{"compound": "wurtzite gallium monophosphide", "space_group": "No. 186", "system": "at 1 GPa", "measured": "GaP (F-43m) at ambient pressure: electronic permittivity 9.04 (300 K); GaP (sphalerite, F-43m) at ambient pressure: refractive index 3.2", "method": "GGA-PBEsol", "min. optical phonon freq. at Γ (imag. as negative) [cm⁻¹]": 72.32, "mean clamped-ion dielectric constant": 10.30, "static refractive index n(0) averaged over directions": 3.210}
{"compound": "Zn6Ga8Al", "space_group": "P-31m", "method": "r²SCAN", "Al quadrupolar coupling constant CQ (absolute value) [MHz]": 5.51, "highest nuclear quadrupole resonance frequency of aluminum [MHz]": 1.65}
{"compound": "TlGdP2Se6", "space_group": "No. 4", "method": "r2SCAN+rVV10", "electric field gradient Vzz at Tl [×10²¹ V/m²]": 4.89, "asymmetry parameter of the electric field gradient at Tl": 0.21, "electric field gradient Vzz at Gd [×10²¹ V/m²]": -5.89, "asymmetry parameter of the electric field gradient at Gd": 0.88, "Gd quadrupolar coupling constant CQ (absolute value) [MHz]": 181, "highest nuclear quadrupole resonance frequency of gadolinium [MHz]": 102}
{"compound": "Au4Zn8Ga", "space_group": "No. 25", "method": "r²SCAN", "bare conduction-electron plasma energy Ep [eV]": 6.32, "minimum principal-axis bare plasma energy ħω_p,min [eV]": 5.43, "energy of the lowest-lying plasmon [eV]": 10.79, "−Re(ε)/Im(ε) at a wavelength of 633 nm": 0.82, "solar energy absorption of an opaque layer [%]": 24, "fraction of daylight transmitted by a 10-nm-thick film [%]": 22}
{"compound": "Ru3Rh", "space_group": "No. 187", "method": "r²SCAN", "color coordinate L*": 88, "CIE a*": -1, "CIELAB yellow-blue coordinate b*": -1, "C* value in CIELAB color space": 2}
{"compound": "CaInP", "space_group": "No. 156", "method": "GGA-PBEsol", "remark": "doubtful", "mean clamped-ion dielectric constant": 12.29, "static refractive index n(0) averaged over directions": 3.506}
{"compound": "CsAcTiO4", "space_group": "P21/m", "method": "r2SCAN shifted to the HSE06 gap", "direct absorption onset at α = 1 μm⁻¹ [eV]": 5.94, "calculated E_onset − Eg [eV]": 0.37, "direct absorption onset at α = 10 μm⁻¹ [eV]": 6.16, "direct contribution to the absorption coefficient at 589 nm [per μm]": 0.00, "ideal PCE at 0.5 μm absorber thickness (direct transitions only) [%]": 0.0}
{"compound": "Y5Pt2Au", "space_group": "No. 140", "method": "r²SCAN", "plasma energy ħω_p [eV]": 2.24, "r.m.s. Fermi speed [×10⁵ m/s]": 2.39, "ρλ [×10⁻¹⁶ Ω m²]": 25.6, "minimum unscreened plasma frequency [eV]": 2.15, "max. plasma freq. [eV]": 2.40, "ρλ along the most favorable axis [×10⁻¹⁶ Ω m²]": 22.8}
{"compound": "SrAu2Ge2", "space_group": "No. 139", "method": "r²SCAN", "Sr 4d partial density of states at the Fermi level per eV per Sr atom": 0.28, "Au 5d partial density of states at the Fermi level per eV per Au atom": 0.10, "Ge 4s partial density of states at the Fermi level per eV per Ge atom": 0.046, "Ge 4p partial density of states at the Fermi level per eV per Ge atom": 0.36}
{"compound": "film of CoIn on a-HfO2", "method": "r²SCAN", "remark": "a learned potential made the glass", "vacuum WF of the gate electrode with the dielectric removed [eV]": 4.164, "work of separation W_sep without relaxation [J/m²]": 0.442}
{"compound": "Hf2ON2", "space_group": "No. 1", "system": "substitutional S impurity at the N site, site 1a at 0.5 0.26 0.03", "method": "HSE", "(+/−) CTL above the VBM [eV]": 2.96, "(+/−) CTL below the CBM [eV]": 0.19}
{"compound": "Pd2AsSe", "space_group": "No. 14", "system": "neutral missing As atom, 32-atom cell", "method": "HSE", "DOS within ~0.4 eV of EF [states/eV per atom]": 0.348}